Ca2In2AlAs3Te (P6_3mc) | r²SCAN+rVV10 | density: 4.75 g/cm³ | cohesive energy: 3.73 eV/atom
CaHo2Te3 (P-3m1) | r2SCAN | density: 7.03 g/cm³ | states at Fermi level: 0.368 per eV per atom
LiCdBr3 (C2/m) | r²SCAN+D3(BJ) | density: 4.112 g/cm³ | mean distance to the nearest neighbour: 2.594 Å | lattice constant a: 13.38 Å | lattice constant b: 3.981 Å | lattice constant c: 10.90 Å | β of the conventional cell: 93.03 °
CaPtGa2 (Cmcm) | r2SCAN | density: 8.14 g/cm³ | energy above competing phases: -10 meV/atom | cohesive energy: 4.21 eV/atom | states at Fermi level: 0.40 per eV per atom
CuZn2AlTe4 (copper zinc aluminum telluride) (I-42m) | r2SCAN | density: 5.43 g/cm³ | cohesive energy: 2.94 eV/atom
melt-quenched amorphous hafnium lanthanum silicon aluminum oxide (La/(Hf+La+Si+Al) = 0.3, Si/(Hf+La+Si+Al) = 0.22, Al/(Hf+La+Si+Al) = 0.16) | r²SCAN+rVV10 (remark: a learned potential made the glass) | density: 6.04 g/cm³
ScAlO3 (scandium aluminum oxide) (C2/m) | r2SCAN | density: 3.55 g/cm³ | energy above competing phases: 30 meV/atom | cohesive energy: 6.78 eV/atom [measured: ScAlO3 (perovskite, Pnma): density 4.28 g/cm³]
Ba4PdO6 (barium palladium oxide) (R-3c) | r2SCAN | density: 6.51 g/cm³ | energy above competing phases: -12 meV/atom | cohesive energy: 4.98 eV/atom
In4SnS4 (indium tin sulfide) (Pa-3) | r2SCAN | density: 4.75 g/cm³ | energy above competing phases: -30 meV/atom | cohesive energy: 3.40 eV/atom [measured: In4SnS4 (cubic): density 4.981 g/cm³ (calculated from X-ray cell)]
Cu3AlAs2 (copper aluminum arsenide) (I-42d) | r²SCAN+rVV10 | density: 6.42 g/cm³ | energy above competing phases: 168 meV/atom | cohesive energy: 3.74 eV/atom
Al2SiSe (P-4m2) | r²SCAN+rVV10 | density: 2.87 g/cm³ | energy above competing phases: 87 meV/atom | cohesive energy: 4.09 eV/atom
InNbS2 (P-6m2) | r2SCAN | density: 5.41 g/cm³ | energy above competing phases: -17 meV/atom | cohesive energy: 4.73 eV/atom | states at Fermi level: 0.38 per eV per atom
Zr3N4 (zirconium nitride) (Cmcm) | r2SCAN | density: 6.38 g/cm³ | cohesive energy: 6.95 eV/atom [measured: Zr3N4 (phase not stated): density 5.9 g/cm³]
La2Th3 intermetallic (Immm) | r²SCAN+rVV10 | density: 9.85 g/cm³ | energy above competing phases: 25 meV/atom | cohesive energy: 5.48 eV/atom | states at Fermi level: 1.34 per eV per atom
AlB8 (P21/c) | r2SCAN | density: 2.66 g/cm³ | energy above competing phases: 19 meV/atom | cohesive energy: 5.92 eV/atom | states at Fermi level: 0.04 per eV per atom
Ge2Se5 (C2/c) | r²SCAN+rVV10 | density: 4.50 g/cm³ | energy above competing phases: 37 meV/atom | cohesive energy: 3.31 eV/atom